Ca2Pd2Cu4P5 (I4/mmm); r2SCAN; interband contribution to ε2 at 0.5 eV 34; interband contribution to ε2 at 0.75 eV 23; interband contribution to ε2 at 1 eV 18; interband contribution to ε2 at 1.25 eV 11; interband contribution to ε2 at 1.5 eV 7.4; interband contribution to ε2 at 2 eV 9.2
La2Rh3ZnSn4 (P-4m2); r2SCAN; interband contribution to ε2 at 0.5 eV 62; interband contribution to ε2 at 0.75 eV 36; interband contribution to ε2 at 1 eV 33; interband contribution to ε2 at 1.25 eV 19; interband contribution to ε2 at 1.5 eV 16; interband contribution to ε2 at 2 eV 13
HfRhCuZn (I-4m2); r2SCAN; interband contribution to ε2 at 0.5 eV 64; interband contribution to ε2 at 0.75 eV 46; interband contribution to ε2 at 1 eV 37; interband contribution to ε2 at 1.25 eV 25; interband contribution to ε2 at 1.5 eV 25; interband contribution to ε2 at 2 eV 24
La2Pd3PtZn4 (P-4m2); r2SCAN; interband contribution to ε2 at 3 eV 9.1; interband contribution to ε2 at 5 eV 4.8
Al5Si (Cm); r2SCAN; interband contribution to ε2 at 3 eV 5.3; interband contribution to ε2 at 5 eV 1.3
TaNbNi4Ir2 (Amm2); r2SCAN; interband contribution to ε2 at 3 eV 29; interband contribution to ε2 at 5 eV 11
Cr2CoIr (I4/mmm); r2SCAN; interband contribution to ε2 at 3 eV 28; interband contribution to ε2 at 5 eV 8.3
CuInSn4 (C2/c); r2SCAN; interband contribution to ε2 at 0.5 eV 199; interband contribution to ε2 at 0.75 eV 129; interband contribution to ε2 at 1 eV 82; interband contribution to ε2 at 1.25 eV 58; interband contribution to ε2 at 1.5 eV 44; interband contribution to ε2 at 2 eV 25
Fe2RuGe (F-43m); r2SCAN; interband contribution to ε2 at 3 eV 19; interband contribution to ε2 at 5 eV 8.7
LaPt3In3 (P63/m); r2SCAN; interband contribution to ε2 at 0.5 eV 73; interband contribution to ε2 at 0.75 eV 59; interband contribution to ε2 at 1 eV 56; interband contribution to ε2 at 1.25 eV 30; interband contribution to ε2 at 1.5 eV 22; interband contribution to ε2 at 2 eV 14
Ti8C2N (C2/m); r2SCAN; interband contribution to ε2 at 3 eV 13; interband contribution to ε2 at 5 eV 7.6
CaNi2Zn2 (I4/mmm); r2SCAN; interband contribution to ε2 at 3 eV 9.2; interband contribution to ε2 at 5 eV 2.9
LaAu4Al (Cmmm); r2SCAN; interband contribution to ε2 at 3 eV 7.3; interband contribution to ε2 at 5 eV 7.3
Ni2AlSi (P63/mmc); r2SCAN; interband contribution to ε2 at 0.5 eV 18; interband contribution to ε2 at 0.75 eV 5.4; interband contribution to ε2 at 1 eV 6.3; interband contribution to ε2 at 1.25 eV 12; interband contribution to ε2 at 1.5 eV 15; interband contribution to ε2 at 2 eV 17
Sc3ZrZn4 (P4/mmm); r2SCAN; interband contribution to ε2 at 3 eV 14; interband contribution to ε2 at 5 eV 5.8
FeCo4Ni4 (I4/mmm); r2SCAN; interband contribution to ε2 at 0.5 eV 69; interband contribution to ε2 at 0.75 eV 40; interband contribution to ε2 at 1 eV 30; interband contribution to ε2 at 1.25 eV 28; interband contribution to ε2 at 1.5 eV 28; interband contribution to ε2 at 2 eV 22
Ba2MgAu3Sn4 (P-4m2); r2SCAN; interband contribution to ε2 at 3 eV 12; interband contribution to ε2 at 5 eV 5.8
Ba2Pt2In3Sn (Cm); r2SCAN; interband contribution to ε2 at 0.5 eV 54; interband contribution to ε2 at 0.75 eV 36; interband contribution to ε2 at 1 eV 24; interband contribution to ε2 at 1.25 eV 20; interband contribution to ε2 at 1.5 eV 19; interband contribution to ε2 at 2 eV 14
ScPtCuSn (F-43m); r2SCAN; interband contribution to ε2 at 3 eV 8.9; interband contribution to ε2 at 5 eV 11
Zr3Cu4Sn4 (Immm); r2SCAN; interband contribution to ε2 at 3 eV 17; interband contribution to ε2 at 5 eV 11
BaCu2Ga (R-3m); r2SCAN; interband contribution to ε2 at 3 eV 4.1; interband contribution to ε2 at 5 eV 3.6
Sc6Pd5Ga (Cmmm); r2SCAN; interband contribution to ε2 at 0.5 eV 59; interband contribution to ε2 at 0.75 eV 34; interband contribution to ε2 at 1 eV 17; interband contribution to ε2 at 1.25 eV 9.7; interband contribution to ε2 at 1.5 eV 8.2; interband contribution to ε2 at 2 eV 6.1
EuZn5 (P6/mmm); r2SCAN; interband contribution to ε2 at 3 eV 17; interband contribution to ε2 at 5 eV 5.0
Ti3Ir2In3 (P-62m); r2SCAN; interband contribution to ε2 at 3 eV 18; interband contribution to ε2 at 5 eV 11
Zr4CO (Pnc2); r2SCAN; interband contribution to ε2 at 3 eV 12; interband contribution to ε2 at 5 eV 8.4
Pd4Ag3Te (I4/mmm); r2SCAN; interband contribution to ε2 at 3 eV 9.7; interband contribution to ε2 at 5 eV 5.5
Mg5Pd2AuIn2 (P4/mbm); r2SCAN; interband contribution to ε2 at 0.5 eV 163; interband contribution to ε2 at 0.75 eV 80; interband contribution to ε2 at 1 eV 48; interband contribution to ε2 at 1.25 eV 32; interband contribution to ε2 at 1.5 eV 17; interband contribution to ε2 at 2 eV 11
Y4RuRh2 (I4/mmm); r2SCAN; interband contribution to ε2 at 3 eV 12; interband contribution to ε2 at 5 eV 8.7
Ti2NbIn (P4/mmm); r2SCAN; interband contribution to ε2 at 3 eV 18; interband contribution to ε2 at 5 eV 13
Ta5GaB2 (I4/mcm); r2SCAN; interband contribution to ε2 at 3 eV 14; interband contribution to ε2 at 5 eV 11
Ba2Zn3In4Sn (P-4m2); r2SCAN; interband contribution to ε2 at 3 eV 14; interband contribution to ε2 at 5 eV 4.9
LaYAgGa (F-43m); r2SCAN; interband contribution to ε2 at 3 eV 11; interband contribution to ε2 at 5 eV 5.6